Computed values

## tetragonal Fe1 V1 Zn1 [I4mm]
r2SCAN results
energy above hull: 83 meV/atom
cohesive energy: 3.64 eV/atom
states at Fermi level: 0.69 per eV per atom
unenhanced Sommerfeld coefficient: 4.86 mJ/(mol K²)
density: 7.24 g/cm³